DFT results

GaAl2B3P6 (P3m1) by LDA => cell volume (12 atoms) 184.6 Å³
Ag2HgSiSeTe3 (Cm) by HSE06 => volume of the unit cell (16 atoms) 484.1 Å³
Rb4Ba6Ni5Ir5O30 (R-3m) by r2SCAN => unit cell volume (hexagonal axes, Z = 3) 2073 Å³
FeCo2Ge2 (P-6m2) by r2SCAN => unit cell volume 67.10 Å³, number of atoms in the cell 5
KRh2P2 (I4/mmm) by r2SCAN => cell volume V (10 atoms) 200.2 Å³, volume per atom 20.02 Å³
Be2ZnCd5S8 (C2) by PBEsol => unit-cell volume 668.0 Å³, number of atoms in the cell 32
CsAu2F7 (C2/c) by r2SCAN => cell volume V 755.2 Å³, number of atoms in the cell 40, volume per atom 18.88 Å³
YSbV2O8 (P2) by LDA => volume of the unit cell 165.5 Å³, number of formula units Z 1, volume per atom 13.79 Å³
Ca3(PO4)2 (R-3m) by r2SCAN => unit cell volume (hexagonal axes) 444.2 Å³, number of atoms in the cell 39, volume per atom 11.39 Å³
Pb4Se3Te (P21/m) by r2SCAN => volume of the unit cell 492.6 Å³, number of formula units Z 2
Eu3B2S6 (C2/c) by r2SCAN => volume of the conventional unit cell (44 atoms) 975.0 Å³
LaYAl2O6 (R32) by r2SCAN => unit cell volume (hexagonal axes, Z = 3) 316.4 Å³
Ti5SiN8 (F-43m) by PBE => cell volume V (56 atoms) 589.8 Å³
TiMoGe4 (C2/m) by PBEsol => unit cell volume (12 atoms) 182.5 Å³
ordered In0.4Ga0.2Al0.4P (Cm) by PBE => cell volume V (20 atoms) 457.8 Å³, volume per atom 22.89 Å³
PaAuSi (I41md) by r2SCAN => cell volume V 247.7 Å³, number of atoms in the cell 12
ScCoNiAl (F-43m) by r2SCAN => volume of the unit cell (16 atoms) 217.1 Å³
CaPb3Zr4O12 (P1) by r2SCAN => unit cell volume (20 atoms) 282.2 Å³
Rh2Cu (I4/mmm) by PET-OMat-S (machine-learned potential) => cell volume (6 atoms) 80.77 Å³
CoTi (R-3m) by PBEsol => cell volume V (hexagonal axes, 6 atoms) 78.22 Å³
TiAl5 (C2/m) by PBEsol => volume of the conventional unit cell (Z = 2) 192.7 Å³
In4ZrTe4 (P-1) by PBEsol => unit cell volume 265.5 Å³, number of atoms in the cell 9
Sc2Y2AlN5 (R3m) by PBEsol => volume of the unit cell (hexagonal axes) 355.2 Å³, number of atoms in the cell 30
Li2MnO2F (P-1) by r2SCAN+U => unit cell volume 106.6 Å³, number of formula units Z 2
Si (P21/m) by Tersoff (force field) => unit-cell volume 208.3 Å³, number of atoms in the cell 10
NbPtS3Se (Pm) by GFN1-xTB (tight binding) (remark: doubtful: it relaxed to a cell whose proportions differ from the given one's by over 8%) => unit-cell volume 102.8 Å³, number of formula units Z 1, volume per atom 17.13 Å³
BiSF (P63mc) by SevenNet-l3i5+D3(BJ) (machine-learned potential) => unit cell volume (6 atoms) 127.6 Å³, volume per atom 21.27 Å³
TiSiC2 (P63mc) by PBEsol => cell volume V (Z = 4) 185.5 Å³
H4SnAs2F2 (C2/m) by r2SCAN+D3(BJ) => unit-cell volume (Z = 2) 275.0 Å³
La4Pb3 (R-3) by optB88-vdW => cell volume (hexagonal axes) 1483 Å³, number of atoms in the cell 42, volume per atom 35.31 Å³
ScTaGa2As2 (F222) by SevenNet-l3i5 (machine-learned potential) => cell volume 430.4 Å³, number of atoms in the cell 24, volume per atom 17.93 Å³
YNb2O6 (C2/m) by r2SCAN => unit cell volume (18 atoms) 244.6 Å³